## Cr3Mo3N5 [Cm]
r2SCAN, harmonic results
band-edge frequency ratio f_upper/f_lower of the first phononic bandgap calculated with r2SCAN (1 if no gap exists): 1
E_ZPE (r2SCAN): 69.3 meV/atom
S_vib(298 K, r2SCAN): 182 J/(mol K)